At the HSE06 level, Fe_i diffusion in ordered zinc-blende InGaAs2 (singly positive, unpaired electrons: 3) (remark: The search reached its limit of time before it had tried every likely hop, so a lower path is likelier than usual) shows a migration energy barrier E_m parallel to the (0 0 1) plane of 0.34 eV.
According to r²SCAN, a neutral vacant gold site (Va_Au) in tetragonal Ca2AuZn4Si3 [No. 115] (Au-rich) has an unrelaxed formation energy E_f of 1.47 eV.